Simulation summary

Calculations on a F interstitial defect in CoCN$_{2}$ (P6$_{3}$/mmc, hexagonal) with r2SCAN meta-GGA yield a binding energy of one added F atom of 0.37 eV, a volume that one added F atom takes up of 14.4 Å³ and a change of the cell's net moment with one F atom added of 1 μB.
With r2SCAN meta-GGA, we obtain for interstitial F in ScNi4Ge2 (P42/mnm) a binding energy of one added F atom of 1.85 eV, a volume that one added F atom takes up of 8.4 Å³ and a change of the cell's net moment with one F atom added of 0.00 μB.